Simulation summary

According to GGA-PBEsol, MgY2Li (space group No. 99) has a density of states within about 0.2 eV of the Fermi level of 1.215 states/eV per atom, a mean Fermi velocity of 2.201 10⁵ m/s, a shear modulus (Hill average) of 17.52 GPa, a Young's modulus (Hill average) of 44.97 GPa, an elastic constant C11 of 52.09 GPa and an elastic constant C12 of 20.88 GPa.
At the GGA-PBEsol level, Co3BSn (space group No. 221) (sheared by +1.5% between the [001] and [110] axes) shows a density of states within about 0.2 eV of the Fermi level of 0.671 states/eV per atom, an energy relative to the unstrained cell of 0.552 meV/atom and a shear stress of 1.059 GPa.
According to GGA-PBEsol, tetragonal CsO2 (space group No. 139) has a density of states within about 0.2 eV of the Fermi level of 2.176 states/eV per atom, a mean Fermi velocity of 1.027 10⁵ m/s, a Drude plasma energy (mean over directions) of 1.896 eV, a Drude plasma energy (in the basal plane) of 1.460 eV, a Drude plasma energy (along c) of 2.553 eV and a resistivity times mean free path, ρλ (mean over directions) of 13.98 10⁻¹⁶ Ω m².
At the GGA-PBEsol level, TaNb4CN4 (space group No. 156) shows a density of states within about 0.2 eV of the Fermi level of 0.302 states/eV per atom, a shear modulus (Hill average) of 207.3 GPa, a Young's modulus (Hill average) of 514.5 GPa, an elastic constant C11 of 577.7 GPa, an elastic constant C12 of 227.4 GPa and an elastic constant C13 of 140.0 GPa.
According to GGA-PBEsol, HfAgGa2 (space group No. 123) has a density of states within about 0.2 eV of the Fermi level of 0.320 states/eV per atom and a mean Fermi velocity of 7.143 10⁵ m/s.